Q: What does HSE give for BaCu2Al (R-3m)?
A: The atomic volume is 23.6 Å³/atom.

In the lab, CaCr2O4 (phase not stated) shows a density of 4.8 g/cm³ (pycnometry).
Q: What does r2SCAN+U give for CaCr2O4 (Fd-3m)?
A: The E_above_hull is 67 meV/atom and the calculated density is 4.21 g/cm³.

Task: estimate the GGA-PBEsol result for Ba4AsTe3 (Pm-3m).
Answer: mean density of states in a window of roughly ±0.2 eV centred on EF 0.609 states/eV per atom, Hill shear modulus 15.77 GPa, E_VRH 40.79 GPa, C11 77.12 GPa, C12 10.69 GPa and C44 9.08 GPa

Task: estimate the r²SCAN result for LiBH4 (Ama2).
Answer: atomic volume 8.3 Å³/atom

Q: What does r²SCAN give for Ca3Co4Si4 (I-43m)?
A: The cobalt 3d occupation number per atom is 8.1, the occupied Co 3d band center relative to the Fermi level is -1.77 eV, the silicon 3p occupation number per atom is 3.3 and the occupied Si 3p band center relative to the Fermi level is -2.96 eV.

Task: estimate the r²SCAN result for Ba9Y2Si6O24 (R-3).
Answer: Fröhlich α (electrons) 3.74, polaronic binding energy of a conduction electron 155 meV, electron polaron effective mass 1.2 m_e, Frohlich coupling strength for holes 19.2 and mean LO phonon frequency ωLO 39 meV

Task: estimate the HSE result for TiICl2 (Amm2).
Answer: largest absolute integrated magnetization in any Ti atomic sphere 0.74 μB

Q: What does r2SCAN+U give for BaGd2NiO5 (Immm)?
A: The absolute ratio of negative- to positive-Grüneisen mode contributions to thermal expansion at 300 K, calculated with r²SCAN+U is 0.00 % and the mean linear CTE at 300 K (r2SCAN+U, full QHA) is 12.8 ppm/°C.

Task: estimate the r2SCAN shifted to the HSE06 gap result for scheelite-type RbTcO4.
Answer: static index of refraction (electronic only) 1.87, high-frequency relative permittivity 3.50, refractive index at 589 nm 1.92, birefringence in the long-wavelength limit 0.006, birefringence (λ = 589 nm) 0.006 and reciprocal dispersive power 23

Task: estimate the r²SCAN result for MnCo2 (P-3m1).
Answer: ωp 6.20 eV, root-mean-square Fermi velocity 5.46 ×10⁵ m/s, electrical resistivity times electron MFP 8.86 ×10⁻¹⁶ Ω m², minimum plasma frequency 6.17 eV, maximum plasma energy ħω_p 6.28 eV and resistivity × MFP along the best axis 8.85 ×10⁻¹⁶ Ω m²

Task: estimate the HSE06 with spin–orbit coupling result for rock-salt YSb (Fm-3m).
Answer: Seebeck coefficient S (undoped, DOS scattering, 300 K) -4 μV K⁻¹, Seebeck coefficient S (undoped, DOS scattering, 600 K) -7 μV K⁻¹ and Seebeck coefficient S (undoped, DOS scattering, 900 K) -9 μV K⁻¹

Q: What does r2SCAN+rVV10 give for a film of monoclinic Ni3Sn4(001) on cubic ZnGa2O4(100)?
A: The minimum interfacial distance is 1.92 Å.

Q: What does r2SCAN+SOC give for La2Ag2SiZn (P3m1)?
A: The mean density of states in a window of roughly ±0.2 eV centred on EF is 0.822 states/eV per atom.

Q: What does r²SCAN give for Al5Se8 (F-43m)?
A: The mean atoms-in-molecules (AIM) basin volume for Al is 5.7 Å³ and the mean atoms-in-molecules (AIM) basin volume for Se is 32.0 Å³.

Q: What does r2SCAN+U shifted to the HSE06 gap give for CsCoVF6 (P-1)?
A: The principal index of refraction at λ = 589 nm with vibration direction 59° from c is 1.50, the principal index of refraction at λ = 589 nm with vibration direction 43° from c is 1.53 and the refractive index at 589 nm in a direction 3° from the a axis is 1.54.

Q: What does GGA-PBEsol give for BaHg5 (P6/mmm)?
A: The E_f is -0.36 eV per atom.

Task: estimate the r²SCAN result for Sr3Ag3In8 (Immm).
Answer: C_abs/V of a small sphere in water (400–700 nm) 13 μm²/μm³ and C_abs/V of a small sphere in water (700–1350 nm) 4.1 μm²/μm³

Q: What does r²SCAN give for Ti8C4N (R-3m)?
A: The real part of the relative permittivity at 633 nm is -0.91 and the ε2 at 633 nm is 15.

Q: What does optB88-vdW give for LiNbRhTl (F-43m)?
A: The minimum optical phonon frequency ω_min at the Γ point (imaginary modes negative) is 146.1 cm-1.

Q: What does PBEsol+DMFT at 600 K with a fixed double counting give for Ru2Si (Pnma)?
A: The smaller of the magnetic-ion shares of the valence and conduction band edge states in DMFT, taken as 0 when no gap exists or a wide band sets it is 0.00 %.

Q: What does DD-RSH-CAM with spin-orbit coupling give for rocksaline MgMoN2?
A: The calculated energy by which the lowest direct gap exceeds the band gap with the DD-RSH-CAM functional is 1.06 eV.

Q: What does r²SCAN give for BiV3O9 (C2/m)?
A: The clamped-ion permittivity ε∞ computed with the r2SCAN functional is 6.24.

Q: What does r²SCAN give for MnPt4 (I4/m)?
A: The density of electronic states at εF is 1.09 per eV per atom.

Task: estimate the optB88-vdW result for TaCo2B4 (Immm).
Answer: E_f -0.48 eV per atom

Task: estimate the r²SCAN result for MgCdSe2 (I-42d).
Answer: r2SCAN Eg w/o SOC 2.17 eV

Q: What does r2SCAN shifted to the HSE06 gap give for RaB2C2 (I4/mcm)?
A: The calculated absorption onset energy minus bandgap is 0.72 eV, the absorption threshold for vertical transitions at α = 10 μm⁻¹ is 1.41 eV, the direct contribution to the absorption coefficient at 589 nm is 35 per μm and the ideal solar cell efficiency for a 0.5 μm thick absorber with direct absorption only is 5.7 %.

Q: What does r²SCAN give for LaPdF7 (P2_1/c)?
A: The E_above_hull is 0.0 meV/atom, the cohesive energy Ec is 4.38 eV per atom and the calculated density is 4.52 g/cm³.

Task: estimate the LDA result for CoFeAs (P4/nmm).
Answer: calculated bandgap energy 0.00 eV

Task: estimate the r2SCAN+rVV10 result for 68.1In2O3·31.9GeO2 glass (remark: a learned potential made the glass).
Answer: Cahill minimum lattice thermal conductivity at 300 K 0.89 W/mK, high-temperature minimum thermal conductivity (Cahill model) 0.98 W/mK, speed of sound (longitudinal) 4.88 km s⁻¹ and S-wave velocity 2.43 km s⁻¹

Q: What does LAK give for WGe2 (I4/mmm) (+2.4% biaxial strain in the (001) plane)?
A: The mean density of states in a window of roughly ±0.2 eV centred on EF is 0.141 states/eV per atom, the E_strain is 22.00 meV/atom and the mean in-plane normal stress in the tension-positive convention is 9.114 GPa.

Task: estimate the GGA-PBEsol result for CuZrF6 (P-1).
Answer: E_f -2.87 eV per atom

Q: What does r2SCAN+U give for BaCr(AsO4)2 (C2/m)?
A: The electron effective mass me* along the a direction is 1.6 m_e and the me*[010] is 3.9 m_e.